DFT results

GGA-PBEsol predicts that TaC2 in P6/mmm has a unit cell volume of 26.78 Å³, a number of formula units Z of 1 and a volume per atom of 8.925 Å³.

r²SCAN gives Cu3SeS in P63mc a unit cell volume (10 atoms) of 168.9 Å³ and a volume per atom of 16.89 Å³.

MACE-MPA-0 (machine-learned potential) gives tetragonal AgGaS2 a unit cell volume of 355.5 Å³ and a number of atoms in the cell of 16.

r2SCAN+rVV10 gives defect chalcopyrite HgGa2Se4 a unit cell volume (Z = 2) of 357.1 Å³.

r²SCAN gives Ra4Bi2O9 in P-1 a unit cell volume (30 atoms) of 560.7 Å³.

r²SCAN predicts that Eu3GeO in Imma has a unit cell volume (20 atoms) of 474.0 Å³.

PET-OMat-S+D3(BJ) (machine-learned potential) predicts that NaInSe2 in I-42d has a unit cell volume (16 atoms) of 470.7 Å³ and a volume per atom of 29.42 Å³.

SevenNet-0 (machine-learned potential) gives Ta2TiB6 in P6/mmm a unit cell volume (Z = 1) of 81.61 Å³ and a volume per atom of 9.068 Å³.

GGA-PBEsol predicts that SrLa in P-6m2 has a unit cell volume (Z = 1) of 82.78 Å³.

r²SCAN gives Ti2W4CdBi2 in I4/mmm a unit cell volume of 367.7 Å³ and a number of atoms in the cell of 18.

PET-OMat-S (machine-learned potential) predicts that CsRbNa4Cu2S4 in Cmmm has a unit cell volume (24 atoms) of 674.7 Å³.

r²SCAN gives bcc Mo a unit cell volume (2 atoms) of 31.38 Å³.

r²SCAN predicts that YRu2 in Fd-3m has a unit cell volume (24 atoms) of 423.8 Å³.

r2SCAN+rVV10 predicts that K2Ag2Ca3Br10 in C2/m has a unit cell volume (Z = 2) of 1034 Å³ and a volume per atom of 30.41 Å³.

PET-OMat-S (machine-learned potential) gives B2 ErZn (remark: not the ground state) a unit cell volume of 44.20 Å³, a number of atoms in the cell of 2 and a volume per atom of 22.10 Å³.

r²SCAN predicts that Sc3S2 in R-3m has a unit cell volume (hexagonal axes) of 293.9 Å³ and a number of formula units Z of 3.

GGA-PBEsol gives Y5SbP4 in Immm a unit cell volume of 465.5 Å³, a number of atoms in the cell of 20 and a volume per atom of 23.28 Å³.

HSE06+D3(BJ) predicts that Sb4Te4SeS in P2/m has a unit cell volume (10 atoms) of 281.9 Å³.

GGA-PBEsol predicts that CuAg3Cd2Ge2Te8 in C2 has a unit cell volume (Z = 2) of 973.0 Å³.

GGA-PBE gives InGaO3 in R3c a unit cell volume (hexagonal axes) of 345.5 Å³, a number of atoms in the cell of 30 and a volume per atom of 11.52 Å³.

GGA-PBEsol predicts that Rb2AgHoF6 in P4/mcc has a unit cell volume (Z = 2) of 372.3 Å³.

DFT-LDA gives UPd2Pb2 in I4/mmm a unit cell volume (10 atoms) of 221.6 Å³.

r2SCAN+rVV10 gives RbCl3 in Pnnm a unit cell volume of 244.3 Å³, a number of atoms in the cell of 8 and a volume per atom of 30.54 Å³.

PW91 gives Ti4Al3Si4Ge in C2 a unit cell volume (24 atoms) of 369.6 Å³.